First-principles data

At the r²SCAN level, monoclinic BiIrSc₄ in P2₁/m shows an average net Bader charge per Sc atom of 1.22 e, an average net Bader charge per Ir atom of -2.97 e and an average net Bader charge per Bi atom of -1.91 e. According to r2SCAN+rVV10, SrSe2 in Pnma has an average net Bader charge per Sr atom of 1.48 e and an average net Bader charge per Se atom of -0.74 e. At the r²SCAN level, La3Mg3TlIn2 in P-62m shows an average net Bader charge per La atom of 1.29 e, an average net Bader charge per Mg atom of 1.22 e, an average net Bader charge per Tl atom of -2.81 e and an average net Bader charge per In atom of -2.35 e. At the r²SCAN level, monoclinic CrInNa₂S₄ in P2/m shows an average net Bader charge per Na atom of 0.86 e, an average net Bader charge per In atom of 1.46 e, an average net Bader charge per Cr atom of 1.45 e and an average net Bader charge per S atom of -1.16 e.